SrAgI<sub>3</sub>Br<sub>3</sub> (P1, triclinic)
functional: PET-OMAD-S (machine-learned potential)
maximum zone-centre vibrational frequency of the computational cell: 180.0 cm-1

CsRbNbCl<sub>4</sub>Br<sub>2</sub> (I-4m2, tetragonal), +3% uniaxial strain along [001], other dimensions held
functional: DFT-r2SCAN
average nearest-neighbor distance ⟨d<sub>NN</sub>⟩: 2.737 Å
minimum first-shell distance around Cs: 3.686 Å
distance from cesium to the furthest atom in its first coordination sphere: 3.736 Å

Cu<sub>16</sub>Se<sub>3</sub>S<sub>5</sub> (Pm, monoclinic)
functional: DFT-HSE06
theoretical energy band gap: 0.59 eV

K<sub>3</sub>NpZr<sub>2</sub>S<sub>6</sub> (C2/m, monoclinic), 237Np Mössbauer spectrum
functional: DFT-r2SCAN
isomer shift at Np nuclei (NpAl<sub>2</sub> standard): 16 mm/s

Ca<sub>0.5</sub>Pb<sub>0.5</sub>Hf<sub>0.25</sub>Ti<sub>0.75</sub>O<sub>3</sub>/BiGa<sub>0.75</sub>Sc<sub>0.25</sub>O<sub>3</sub> heterostructure on BaTiO<sub>3</sub>(001)
functional: a dielectric-dependent hybrid with spin–orbit coupling
VBO (Ca<sub>0.5</sub>Pb<sub>0.5</sub>Hf<sub>0.25</sub>Ti<sub>0.75</sub>O<sub>3</sub> relative to BiGa<sub>0.75</sub>Sc<sub>0.25</sub>O<sub>3</sub>): 0.312 eV
theoretical band gap of Ca<sub>0.5</sub>Pb<sub>0.5</sub>Hf<sub>0.25</sub>Ti<sub>0.75</sub>O<sub>3</sub>: 2.417 eV
theoretical band gap of BiGa<sub>0.75</sub>Sc<sub>0.25</sub>O<sub>3</sub>: 3.126 eV

Heusler ScCu<sub>2</sub>In, (111) slab, top layer half a plane of Cu, then In
functional: DFT-r2SCAN
workfunction: 4.13 eV

LiBa<sub>3</sub>N (P6<sub>3</sub>/mmc, hexagonal)
functional: r²SCAN+rVV10
Li-site V<sub>zz</sub>: 0.07 ×10²¹ V/m²
lithium electric field gradient (EFG) asymmetry parameter: 0.00
modulus of the lithium nuclear quadrupole coupling e²Qq/h: 0.064 MHz
highest NQR transition frequency for Li: 0.032 MHz
Ba-site V<sub>zz</sub>: 13.4 ×10²¹ V/m²
barium electric field gradient (EFG) asymmetry parameter: 0.52

KBi2CuS4 (Cmc21), K on Bi's site, site 4a at 0 0.38 0.83
functional: r²SCAN with HSE06 band edges
remark: further charges may be stable
PL FWHM (300 K, electron capture, initial charge -1): 0.33 eV

LuCuW<sub>2</sub>O<sub>8</sub> (P2/c, monoclinic)
functional: DFT-r2SCAN
W 5d orbital occupancy per atom: 3.1
occupied W 5d band center relative to the valence band maximum: -6.68 eV
O 2p orbital occupancy per atom: 4.9
occupied O 2p band center relative to the valence band maximum: -5.20 eV

Th3P4-type zirconium(IV) nitride
functional: DFT-r2SCAN
theoretical minimum direct band gap: 1.01 eV
expt.: band gap = 1.6 eV (cubic (c-Zr3N4))

Cs<sub>3</sub>NaAu<sub>2</sub>AsP (Pm, monoclinic)
functional: DFT-PBEsol
remark: doubtful: it relaxed to a cell whose proportions differ from the given one's by over 8%; without LO-TO splitting
highest optical phonon frequency at Γ: 301 cm-1

Sc<sub>2</sub>Si (Pnma, orthorhombic)
functional: DFT-PBEsol
bulk modulus K: 85 GPa